DFT results

At the a test of r2SCAN+U's magnetic order (no splitting calculated) level, MnCrO2(OH)2 (space group Cc) shows a mean AM spin splitting at the HSE06 level of 0.000 eV.
According to a test of r2SCAN+U's magnetic order (no splitting calculated), CrBaF4 (space group I4/mcm) has a mean AM spin splitting at the HSE06 level of 0.000 eV.